{"formula": "Y2Ni8P (yttrium nickel phosphide)", "sg": "Amm2", "xc": "r2SCAN", "unit-cell volume (22 atoms) [Å³]": 298.1}
{"formula": "BiSbSe3", "sg": "P2/m", "xc": "PBE+D3(BJ)", "unit-cell volume [Å³]": 271.7, "number of atoms in the cell": 10}
{"formula": "Mg3ZnO4 (magnesium zinc oxide)", "sg": "Cmmm", "xc": "MACE-MPA-0 (machine-learned potential)", "unit-cell volume [Å³]": 156.1, "number of formula units Z": 2}
{"formula": "RbGaBiH (rubidium gallium bismuth hydride)", "sg": "P3m1", "xc": "MACE-MPA-0 (machine-learned potential)", "unit-cell volume [Å³]": 113.4, "number of formula units Z": 1}
{"formula": "Pb5S2I6", "sg": "C2/m", "xc": "AM05", "unit-cell volume (Z = 2) [Å³]": 966.4}
{"formula": "Sr2Au3Si (strontium gold silicide)", "sg": "R-3m", "xc": "HSE06", "unit-cell volume (hexagonal axes) [Å³]": 399.9, "number of formula units Z": 3}
{"formula": "ScNbNi6 intermetallic", "sg": "P6_3/mmc", "xc": "r2SCAN", "unit-cell volume (Z = 2) [Å³]": 194.7}
{"formula": "CdInGaSe2Te2", "sg": "C2", "xc": "PBEsol", "unit-cell volume (14 atoms) [Å³]": 421.0}
{"formula": "BaCaP (barium calcium phosphide)", "sg": "P4/nmm", "xc": "PBEsol", "unit-cell volume (Z = 2) [Å³]": 172.9}
{"formula": "ZrSe2 (zirconium selenide)", "sg": "P-3m1", "xc": "GFN1-xTB (tight binding)", "remark": "doubtful: it relaxed to a cell whose proportions differ from the given one's by over 8%", "unit-cell volume (3 atoms) [Å³]": 73.33, "volume per atom [Å³]": 24.44}
{"formula": "PdCuIn2 intermetallic", "sg": "Fm-3m", "xc": "MACE-MPA-0 (machine-learned potential)", "unit-cell volume [Å³]": 282.6, "number of formula units Z": 4}
{"formula": "Rh5Ag intermetallic", "sg": "Cmmm", "xc": "PBEsol", "unit-cell volume [Å³]": 168.1, "number of formula units Z": 2}
{"formula": "CaCoGa3 intermetallic", "sg": "I4mm", "xc": "r2SCAN", "unit-cell volume (Z = 2) [Å³]": 180.4}
{"formula": "Ti4AlSnC2 (titanium aluminum tin carbide)", "sg": "P-6m2", "xc": "r2SCAN+SOC", "unit-cell volume [Å³]": 115.0, "number of formula units Z": 1, "volume per atom [Å³]": 14.37}
{"formula": "CoAl3O6 (cobalt aluminum oxide)", "sg": "Pc", "xc": "r2SCAN", "unit-cell volume [Å³]": 170.0, "number of atoms in the cell": 20, "volume per atom [Å³]": 8.500}
{"formula": "CdCuS2", "sg": "P3m1", "xc": "AM05", "unit-cell volume (4 atoms) [Å³]": 83.20}
{"formula": "Cd4SSeTe2", "sg": "I-4", "xc": "PBEsol", "unit-cell volume (16 atoms) [Å³]": 477.0}
{"formula": "NaCaIrH6 (sodium calcium iridium hydride)", "sg": "P4_2/mmc", "xc": "r2SCAN", "unit-cell volume [Å³]": 185.3, "number of formula units Z": 2, "volume per atom [Å³]": 10.30}
{"formula": "IrF4 (iridium fluoride)", "sg": "Fdd2", "xc": "r2SCAN", "unit-cell volume (Z = 8) [Å³]": 510.0, "volume per atom [Å³]": 12.75}
{"formula": "K3RhCl6 (potassium rhodium chloride)", "sg": "P2_1/c", "xc": "r2SCAN+rVV10", "unit-cell volume (40 atoms) [Å³]": 1025}
{"formula": "TiTc3Ir3B3 (titanium technetium iridium boride)", "sg": "P6_3mc", "xc": "r2SCAN", "unit-cell volume (Z = 2) [Å³]": 238.0, "volume per atom [Å³]": 11.90}
{"formula": "CaAu2Sn2", "sg": "P4/nmm", "xc": "r2SCAN", "unit-cell volume [Å³]": 242.6, "number of atoms in the cell": 10, "volume per atom [Å³]": 24.26}
{"formula": "CsPbBr3 (cesium lead bromide)", "sg": "R-3c", "xc": "PBEsol+D3(BJ)", "unit-cell volume (hexagonal axes, 30 atoms) [Å³]": 1126}
{"formula": "Ge", "sg": "Ia-3", "xc": "PBE", "unit-cell volume (16 atoms) [Å³]": 352.3}